First-principles data

formula	symmetry	functional	result
Sc2Br4ICl	Cm	sX-LDA	unit cell volume 483.1 Å³; number of formula units Z 2
GaCu3Li2	R-3m	DFT-r2SCAN	unit cell volume (hexagonal axes, 18 atoms) 249.3 Å³
tantalum mononitride	P63/mmc	optB88-vdW	unit cell volume 43.23 Å³; number of atoms in the cell 4
YCa2SbO6	R3	DFT-PBEsol	unit cell volume (hexagonal axes, Z = 3) 400.9 Å³; volume per atom 13.36 Å³
BaLi2O2	P-3m1	DFT-r2SCAN	unit cell volume (Z = 1) 68.95 Å³
Nb2MgO4	R3m	r2SCAN+rVV10	unit cell volume (hexagonal axes) 229.3 Å³; number of atoms in the cell 21; volume per atom 10.92 Å³
YbPSe4	P-1	r2SCAN+rVV10	unit cell volume 313.2 Å³; number of formula units Z 2
MgSiO3	R3c	PBEsol+U	unit cell volume (hexagonal axes, 30 atoms) 251.7 Å³